Calculated properties

crystal, space group, case, method, remark, result
LaV0.875Y0.125O3, P21/c, random alloy, r2SCAN+U, -, formation energy -3.3 eV/atom
orthorhombic Y2Ni2Sn, "Cmmm, orthorhombic", -, r2SCAN, -, G-modulus 34.7 GPa; elastic modulus (E) 92.2 GPa; Poisson's ratio 0.33; volumetric mass density 6.80 g/cm3; bulk modulus 89.4 GPa; A_U 1.6
YTaB4, P6/mmm, on the lattice of YVB4, r2SCAN, -, mean distance to the closest neighbouring atom 2.022 Å; mean Ta-site bond distance (CN = 12) 2.401 Å
triclinic C20H20CoN2O8, "P-1, triclinic", -, r2SCAN+rVV10 shifted to the HSE06 gap, -, computed onset energy in excess of the band gap E_g 0.02 eV; threshold energy for direct absorption of 10 per micrometer 2.79 eV; direct-transition absorption coefficient α(589 nm) 0.00 per μm; theoretical maximum power conversion efficiency of a 0.5 μm thick solar cell from direct absorption 7.9 %
trigonal NiPtCrO6, "P-31c, trigonal", -, r2SCAN+U, -, magnetic moment on the nickel atom 1.77 Bohr magnetons; magnetic moment on the platinum atom 0.30 Bohr magnetons; magnetic moment on the chromium atom -1.75 Bohr magnetons; magnetic moment on the oxygen atom 0.31 Bohr magnetons
Zr2TaSe6, -, "neutral Zr vacancy in a sheet, 36-atom cell, from the pure elements", HSE06, doubtful: it includes the strain energy of another functional's geometry, E_form 4.0 eV
hexagonal LaMnNi3Al, "P-6m2, hexagonal", -, r2SCAN, -, "plasma frequency ω_p 4.09 eV; v_F,rms 4.28 ×10⁵ m/s; bulk resistivity × electron mean free path 13.5 ×10⁻¹⁶ Ω m²; smallest principal plasma frequency 3.17 eV; maximum plasma energy ħω_p 5.48 eV; resistivity–mean free path product along the best axis 7.39 ×10⁻¹⁶ Ω m²"
triclinic Cs2LiPS4, "P-1, triclinic", -, r2SCAN+rVV10, -, m* of holes at 26° from the a-axis 2.4 m0; effective mass of holes in a direction inclined at 10° to [11−1] 3.5 m0; effective mass of holes at 23° to the b-axis 10 m0
triclinic Zn2Hg2SeS3, "P1, triclinic", on the lattice of Zn2Cd2SeS3, PBEsol, -, lowest zone-centre optic mode frequency (negative when imaginary) 26.46 cm-1
SrGaPO, P3m1, -, PBEsol, -, elastic Debye temperature θ_D 371.5 K
orthorhombic HfTiCr2Mn2, "Imm2, orthorhombic", "u: 5.6, j: 0.76, double counting: fixed, bands: pbesol, kelvin: 600", "PBEsol+DMFT at 600 K with U = 5.6 eV, J = 0.76 eV and a fixed double counting", -, magnetic-ion share of the DMFT DOS at the gap edge where that share is smaller (0 if gapless or if a wide band sets the gap) 0.00 %
tetragonal RhSnSbO6, "P42nm, tetragonal", -, r2SCAN, -, E(VB) − E(VB−1) 0.00 eV
Y8C3N, R-3m, "(0001) surface, ending in 4 Y over C3N", r2SCAN+rVV10, -, energy per unit area to cleave the crystal 119.7 meV/Å^2; direction-averaged surface stress (tensile positive) 0.4 N/m
orthorhombic NbRhB3, "Cmcm, orthorhombic", -, r2SCAN, -, "niobium 4d occupation number per atom 4.1; niobium 4d band centre (filled states only, Fermi level at zero) -4.48 eV; rhodium 4d occupation number per atom 8.1; rhodium 4d band centre (filled states only, Fermi level at zero) -3.79 eV; boron 2p occupation number per atom 2.5; boron 2p band centre (filled states only, Fermi level at zero) -5.97 eV"
α-quartz SiO2, P3221, As on Si's site next to a vacancy of O, PBE0, -, ε(1-/0) − E_v 5.78 eV
rhombohedral La6CoIr2Pd, "R3, rhombohedral", -, r2SCAN, -, "bare Drude plasma energy 2.15 eV; minimum principal-axis bare plasma energy ħω_p,min 2.08 eV; lowest-energy plasmon 10.53 eV; fraction of incident sunlight absorbed by an opaque specimen 46 %; luminous transmittance T_lum for a 10 nm thin film 27 %; spectral width of the hyperbolic regime 0.00 eV"
ferroelectric LiNbO3, R3c, Cu on Nb's site, r2SCAN with HSE06 band edges, further charges may be stable, ε(1+/2+) − E_v 1.33 eV; E_c − ε(1+/2+) 3.70 eV; ε(2-/1+) − E_v 1.54 eV; E_c − ε(2-/1+) 3.49 eV
double perovskite LiBa2ReO6, "Fm-3m, cubic", p-type carriers, HSE06 + spin-orbit coupling, -, 300 K Seebeck coefficient when doped to 1e+18 carriers per cubic centimeter 776 μV K⁻¹; 300 K Seebeck coefficient when doped to 1e+19 carriers per cubic centimeter 578 μV K⁻¹; 300 K Seebeck coefficient when doped to 1e+20 carriers per cubic centimeter 380 μV K⁻¹; 300 K Seebeck coefficient when doped to 1e+21 carriers per cubic centimeter 189 μV K⁻¹
triclinic Bi4(P2Se6)3, "P-1, triclinic", "arsenic incorporated on the selenium sublattice, site 2i at 0.39 0.83 0.93, in the growth that favours it most", r2SCAN+rVV10 with HSE06 band edges, -, formation energy in the +1 charge state with the Fermi level at the valence band maximum 0.75 eV; formation energy in the 0 charge state with the Fermi level at the valence band maximum 1.33 eV; formation energy in the -1 charge state with the Fermi level at the valence band maximum 2.00 eV
rhombohedral CoB2SnO6, "R-3, rhombohedral", "antimony incorporated on the tin sublattice, 1 in 4", r2SCAN, -, maximum site-projected spin moment 2.674 Bohr magnetons
orthorhombic MnAlSi2, "Cmcm, orthorhombic", -, r2SCAN, -, magnetic moment per atom 0.0 μ_B/atom
SrIr4In6, I-42m, -, r2SCAN, -, lightness in the CIE L*a*b* color space 71; CIELAB a* 0.00; CIE 1976 b* coordinate 4; C* value in CIELAB color space 4
hexagonal BaSr4InAl5, "P-6m2, hexagonal", -, r2SCAN, -, "plasma frequency ω_p 2.45 eV; v_F,rms 3.49 ×10⁵ m/s; bulk resistivity × electron mean free path 31.5 ×10⁻¹⁶ Ω m²; smallest principal plasma frequency 2.35 eV; maximum plasma energy ħω_p 2.64 eV; resistivity–mean free path product along the best axis 31.5 ×10⁻¹⁶ Ω m²"
tetragonal SrPd2Ga2, "P4/nmm, tetragonal", -, anisotropic Eliashberg theory in r2SCAN, -, "superconducting transition temperature from anisotropic Eliashberg theory in r2SCAN, including any correction for spin-orbit coupling 1.5 K"